compound; symmetry; theory; result
NbRh3; P63/mmc; r2SCAN; "electrons per atom (filled shells, Nb 4d) 4.0; band centre from the Fermi level (filled shells, Nb 4d) -2.99 eV; electrons per atom (filled shells, Rh 4d) 8.2; band centre from the Fermi level (filled shells, Rh 4d) -3.05 eV"
francium potassium molybdenum fluoride (Fr₂KMoF₆); Fm-3m, #225; r2SCAN+U; mean spins with what they induce (Mo) 3 μB
CoNiGa3; P2/m; r2SCAN; volume 13.7 Å³/atom
TlNb(AsO₄)₂; P-3m1, #164; r2SCAN; "calculated least direct gap 3.28 eV; calculated band gap with spin-orbit coupling 3.00 eV"
La-Mg-Ga compound La₄MgGa₂; R-3m, #166; r2SCAN; formation energy -0.40 eV/atom
vanadium molybdenum boride (V₂MoB₂); P4/mbm, #127; r2SCAN; "mean Bader charge (V) 1.13 e; mean Bader charge (Mo) 0.07 e; mean Bader charge (B) -1.16 e"
Mg2ZnSe2S; Cmc21; r2SCAN; formation energy -1.30 eV/atom
Cs3Eu2I2Br5; I4/mmm; r2SCAN+rVV10; "energy above hull 30 meV/atom; cohesive energy 3.55 eV/atom; density 4.31 g/cm³; formation energy with spin-orbit coupling -2.089 eV/atom"
AgHg2AlS4; I-42m; HSE06; "electronic permittivity 6.18; lowest optical vibration at Γ 30 cm⁻¹; highest vibration at Γ, with the longitudinal shift 450 cm⁻¹"
C₁₀H₈Br₂Cl₂N₂Pt; P-1, #2; r2SCAN+rVV10; "nearest neighbours (H–C) 1.08 Å; nearest neighbours (N–C) 1.34 Å; nearest neighbours (C–C) 1.38 Å; nearest neighbours (C–Br) 1.89 Å; nearest neighbours (N–Pt) 2.01 Å; nearest neighbours (Pt–Cl) 2.31 Å"
Sc₄Bi₂AsSe; P2/m, #10; r2SCAN; "electrons per atom (filled shells, As 4s) 1.6; band centre from the Fermi level (filled shells, As 4s) -11.45 eV; electrons per atom (filled shells, As 4p) 4.1; band centre from the Fermi level (filled shells, As 4p) -3.38 eV; electrons per atom (filled shells, Se 4p) 4.8; band centre from the Fermi level (filled shells, Se 4p) -4.97 eV"
C₁₅H₁₇FN₂O₅; P2₁, #4; r2SCAN+rVV10; formation energy -0.21 eV/atom